Calculated properties

Compound, Symmetry, Functional, Isotropic Eliashberg T_c [K]
cubic Sn6InNa, Fm-3m, isotropic Eliashberg theory in PBEsol, 7.3
tetragonal HgSr2, P4/mmm, isotropic Eliashberg theory in PBEsol, 0.0
tetragonal PdSr2LiH6, P4/mmm, isotropic Eliashberg theory in PBEsol, 1.7
Zr2CSe MAX phase, -, isotropic Eliashberg theory in PBEsol, 0.0